DFT results

With LAK, we obtain for AlNiPt2 in P4/mmm, tetragonal (remark: doubtful: it includes the strain energy of another functional's geometry) an energy of mixing ΔE_mix (reference states: NiPt and AlPt, both in space group P4/mmm) of -121.5 meV/atom.